Computed values

D022 vanadium trialuminide / HSE / calculated band gap 0.00 eV
YBiP₂O₈ (I-4m2), point defect V_{O}, site multiplicity 8, Wyckoff letter i, coordinates 0.32, 0, 0.1 / r2SCAN with HSE06 band edges (remark: further charges may be stable) / zero-phonon line for hole capture in charge state -1 5.00 eV / E_rel (h⁺ capture at q = -1) 1.36 eV / average phonon energy ⟨ħω⟩ for hole trapping at a defect of charge -1 53 meV / Huang–Rhys factor (lower bound) for hole capture in the -1 charge state 25.9 / classical barrier ΔEb for non-radiative hole capture in the -1 charge state 2.44 eV / peak emission energy Eem for hole capture at charge -1 (if radiative) 3.64 eV
Mg₂CeH₇ (P4₁2₁2) / r²SCAN / Ce magnetic moment 0.92 μ_B
MgInAlTe4 (I-4), Sn on In's site / r2SCAN+rVV10 with HSE06 band edges / charge-state transition level (+/0) referenced to the VBM 1.23 eV / charge-state transition level (+/0) under the CBM 0.95 eV / charge-state transition level (0/-) referenced to the VBM 1.50 eV / charge-state transition level (0/-) under the CBM 0.68 eV
PdTa₅ (P4/mmm), (101) face, 12.4 Å thick / DFT-LDA / work function 3.43 eV
Ho2Ni2In (P4/mbm) / r²SCAN / bare plasma frequency ωpl 3.92 eV / Fermi velocity vF (rms) 4.49 ×10⁵ m/s / λ × ρ0 15.7 ×10⁻¹⁶ Ω m² / minimum plasma frequency 3.58 eV / largest intraband plasma frequency 4.52 eV / ρ0λ along the best axis 12.5 ×10⁻¹⁶ Ω m²
TaHf₂Mg₂LiN₆ (Fddd) / r²SCAN / cell volume per atom 10.8 Å³ per atom
a-SiC:H (12 at.% Si, 55 at.% C and 33 at.% H, mass density 2.372 g cm⁻³) / r2SCAN+rVV10 (remark: a learned potential made the glass; the glass is under strong stress) / phonon heat capacity Cv(100 K) in the harmonic approximation 0.190 kJ/(kg K) / phonon heat capacity Cv(150 K) in the harmonic approximation 0.359 kJ/(kg K) / phonon heat capacity Cv(200 K) in the harmonic approximation 0.530 kJ/(kg K) / phonon heat capacity Cv(250 K) in the harmonic approximation 0.697 kJ/(kg K) / phonon heat capacity Cv(300 K) in the harmonic approximation 0.856 kJ/(kg K) / phonon heat capacity Cv(400 K) in the harmonic approximation 1.14 kJ/(kg K)
VGdF₆ (Fm-3m) / r2SCAN+U / cell volume per atom 18.0 Å³ per atom
hexagonal GOS / GGA-PBEsol / lowest optical phonon frequency at Γ (imaginary shown as negative) 104.4 cm^-1
Mn4FeZnN2 (P-6m2) / r²SCAN / electric field gradient (EFG) Vzz at iron nuclei -7.02 ×10²¹ V/m² / asymmetry parameter η of the Fe EFG tensor 0.56 / electric field gradient (EFG) Vzz at zinc nuclei -5.51 ×10²¹ V/m² / asymmetry parameter η of the Zn EFG tensor 0.12 / size of the Zn NMR quadrupolar coupling CQ 16.3 MHz / Zn NQR frequency ν_NQR (highest line) 4.86 MHz
HgBeSi₂As₄ (I-4) / r²SCAN / largest principal value of the r2SCAN BTE lattice thermal conductivity tensor at 300 K 9.72 W/m-K